Zn0.875Mg0.125S/ZnS heterostructure, (001) orientation, at the in-plane lattice constant of ZnS | HSE06 with spin–orbit coupling | electron barrier from the first layer into the second: 0.023 eV | hole barrier from the first layer into the second: -0.107 eV | theoretical first layer's gap: 3.471 eV | theoretical second layer's gap: 3.388 eV
KTaO3/AgTa0.25Sb0.75O3 heterostructure, (001) orientation, at the in-plane lattice constant of KTaO3 | a dielectric-dependent hybrid with spin–orbit coupling (remark: this method failed a lab check: barrier for electrons) | electron barrier from the first layer into the second: -1.141 eV
β-Al0.25Ga1.75O3/β-AlGaO3 heterostructure, (−201) orientation, at the in-plane lattice constant of β-Al0.25Ga1.75O3 | a dielectric-dependent hybrid with spin–orbit coupling | electron barrier from the first layer into the second: 0.712 eV | theoretical first layer's gap: 5.306 eV | theoretical second layer's gap: 6.143 eV
In0.1875Ga0.8125As/Al0.5625Ga0.4375As heterostructure, (001) orientation, at the in-plane lattice constant of Al0.125Ga0.875As | HSE06 with spin–orbit coupling | electron barrier from the first layer into the second: 0.522 eV | hole barrier from the first layer into the second: 0.404 eV | theoretical first layer's gap: 1.033 eV | theoretical second layer's gap: 1.959 eV
Ge/Si0.9375Sn0.0625 heterostructure, (001) orientation, at the in-plane lattice constant of Si0.40625Ge0.59375 | HSE06 with spin–orbit coupling | electron barrier from the first layer into the second: -0.560 eV | hole barrier from the first layer into the second: 0.674 eV | theoretical first layer's gap: 0.691 eV | theoretical second layer's gap: 0.804 eV
CdTe/Cd0.375Mg0.625Te heterostructure, (001) orientation, at the in-plane lattice constant of CdTe | HSE06 with spin–orbit coupling | electron barrier from the first layer into the second: 0.558 eV | hole barrier from the first layer into the second: 0.394 eV | theoretical first layer's gap: 1.266 eV | theoretical second layer's gap: 2.219 eV
GaAs/Al0.8125Ga0.1875As0.4375P0.5625 on GaAs(001) | HSE06 with spin–orbit coupling | electron barrier from the first layer into the second: -0.0600 eV | hole barrier from the first layer into the second: 0.654 eV | theoretical first layer's gap: 1.30 eV | theoretical second layer's gap: 1.90 eV
Hg0.125Cd0.875S0.625Se0.375/MgSe0.6875Te0.3125 on Hg0.4375Mg0.5625Se(110) | HSE06 with spin–orbit coupling | electron barrier from the first layer into the second: 1.461 eV | hole barrier from the first layer into the second: -0.036 eV | theoretical first layer's gap: 1.437 eV | theoretical second layer's gap: 2.863 eV